Mg2TiO3 [P31m], (11-21) surface | DFT (r2SCAN) | surface energy: 1.28 J m⁻²
SrSn3Se4(201) surface [Cmmm], top layer SrSn3Se4, then SrSn3Se4 | r2SCAN+rVV10 | surface energy: 0.34 J m⁻²
CoAl6Ge2(10-10) surface [P-62m], 23.0 Å slab | hybrid DFT (HSE06) (remark: doubtful: it includes the strain energy of another functional's geometry) | surface energy: 0.82 J m⁻²
TaV3C2(211) surface [Imma] | DFT (r2SCAN) | surface energy: 2.80 J m⁻²
RbCeSe2(11-20) surface [R-3m], 4.3 Å slab | DFT-PBEsol | surface energy: 0.49 J m⁻²
CaNi4In6(101) surface [I-42m], non-spin-polarized | DFT (r2SCAN) | surface energy: 1.18 J m⁻²
Mg7MoInSn7Sb16(10-1) surface [P1] | r2SCAN+rVV10 | surface energy: 0.51 J m⁻²
Ta6Mo5Co(001) surface [Immm] | DFT (r2SCAN) | surface energy: 2.82 J m⁻²